Computed values

[HSE06] MnFe6 (C2/m) (remark: not the ground state; doubtful: it relaxed to a cell whose proportions differ from the given one's by over 8%): cell volume V = 186.3 Å³, number of atoms in the cell = 14, volume per atom = 13.31 Å³
[SCAN] SnO2 (P4_2/nmc, tetragonal): cell volume (Z = 2) = 67.46 Å³